Calculated properties

When HfTi2Ni2Pd2As4 (Pm) is calculated with r²SCAN with spin–orbit coupling (remark: The undoped crystal's own electrons and holes change the coefficient by 10 μV/K or more up to 10²⁰ per cm³ at 300 K, up to 10²¹ at 600 K and up to 10²¹ at 900 K, and the second set's often at heavier doping and lower temperature too. Those values, of which some even have their sign reversed, hang on the overlap, and on giving electrons and holes the same relaxation time. r2SCAN can close a real gap. HSE06 gives these bands no gap), the Seebeck coefficient along the maximum-conductivity direction at zero doping and T = 300 K is 17 uV/K, the Seebeck coefficient along the maximum-conductivity direction at zero doping and T = 600 K is 51 uV/K, the Seebeck coefficient along the maximum-conductivity direction at zero doping and T = 900 K is 56 uV/K, the thermoelectric power of the undoped crystal along its second-best conducting axis at room temperature is -45 uV/K, the thermoelectric power of the undoped crystal along its second-best conducting axis at 600 K is -48 uV/K and the thermoelectric power of the undoped crystal along its second-best conducting axis at 900 K is -36 uV/K.
When MnSe2O6 (P21/c) is calculated with r²SCAN+U, the volume is 14.0 Å3/atom.
We ran DFT (r2SCAN) on Cu2ZnSiSeS3 (Cm) and found that its vib. free energy (50 K) is 41 meV/atom, its vib. free energy (100 K) is 37 meV/atom, its vib. free energy (200 K) is 21 meV/atom, its vib. free energy (298 K) is -5 meV/atom, its vib. free energy (600 K) is -126 meV/atom and its vib. free energy (1000 K) is -345 meV/atom.
We ran DFT (r2SCAN) on MoInPbKO6 (R3) and found that its E_form is -1.89 eV per atom.
We ran r²SCAN+rVV10 on C10H14Cl2N2O2Pd (P-1) and found that its O NQCC (absolute value) is 11.3 MHz, its frequency of the uppermost O NQR line is 3.30 MHz, its Vzz at the Cl nucleus is 20.0 ×10²¹ V/m², its Cl-site field-gradient asymmetry parameter is 0.12, its Cl NQCC (absolute value) is 39.5 MHz and its frequency of the uppermost Cl NQR line is 19.8 MHz.
We ran r²SCAN+U on sodium manganese oxide (Na8Mn4O11) (P1) and found that its energy above the ground-state hull is 20 meV/atom and its calculated density is 3.77 g/cm^3.
We ran AMSET without the carriers' screening of phonons (r²SCAN's bands fitted to HSE06's, with spin-orbit coupling) on chalcopyrite BeSiSb2 and found that its POP share of the total electron scattering rate at 900 K (pure crystal) is 76 %, its AMSET peak σS² along the most favourable axis divided by σS² along the least favourable axis at equal n-type doping and 900 K is 1.1, its maximum n-type power factor along the best axis at 900 K (AMSET) is 83.1 μW/(cm K²), its electrical conductivity σ calculated with AMSET for 10¹⁹ cm⁻³ electron doping at 900 K is 264 S/cm and its electron mobility at n = 10¹⁹ cm⁻³ and 900 K (AMSET) is 163 cm²/Vs.
We ran DFT (r2SCAN) on intermetallic Pd3PtAg (C2/m) and found that its calculated bandgap is 0.00 eV.
We ran DFT (r2SCAN) on C14 Mg2Lu and found that its unscreened Drude plasma frequency ħω_p is 3.94 eV, its smallest eigenvalue of the unscreened plasma frequency tensor is 3.86 eV, its ħω of the lowest plasmon is 11.87 eV, its negative of the ratio of the real to the imaginary part of the permittivity at 633 nm is 0.70, its solar absorptance at zero transmittance is 29 % and its fraction of daylight transmitted by a 10-nm-thick film is 37 %.
We ran DFT (r2SCAN) on Na3SeF (Pm-3m) and found that its E_form is -1.92 eV per atom.
When LuNiSi3 (Cmmm) is calculated with DFT (r2SCAN), the bare plasma frequency ωpl is 4.41 eV, the r.m.s. Fermi speed is 7.31 ×10⁵ m/s, the ρ·λ is 19.5 ×10⁻¹⁶ Ω m², the lowest Drude plasma frequency is 2.74 eV, the maximum plasma frequency is 5.17 eV and the ρλ along the most favorable axis is 14.8 ×10⁻¹⁶ Ω m².
When intermetallic ZrIr4Sn6 (I-42m) is calculated with DFT (r2SCAN), the elastic modulus c11 is 225 GPa, the elastic modulus c12 is 97.1 GPa, the elastic modulus c13 is 97.2 GPa, the elastic modulus c33 is 245 GPa, the elastic modulus c44 is 53.8 GPa and the elastic modulus c66 is 39.5 GPa.
We ran hybrid DFT (HSE06) on luzonite Ga0.75Al0.25As (100) (a half layer of Ga termination above 2 As, from the bulk band edges) and found that its conduction band minimum below the vacuum level is 3.45 eV.
When Ti2Y2Ge2C (I4/mmm) is calculated with DFT (r2SCAN), the DOS(EF) is 0.36 per eV per atom.
When SrCu6P2 (P4/mmm) is calculated with DFT (r2SCAN), the bare plasma frequency ωpl is 4.91 eV, the r.m.s. Fermi speed is 7.62 ×10⁵ m/s, the ρ·λ is 16.4 ×10⁻¹⁶ Ω m², the lowest Drude plasma frequency is 4.33 eV, the maximum plasma frequency is 5.18 eV and the ρλ along the most favorable axis is 14.7 ×10⁻¹⁶ Ω m².
When gold indium sulfide (AuInS2) (R-3m) is calculated with DFT (r2SCAN), the E_form is -0.53 eV per atom.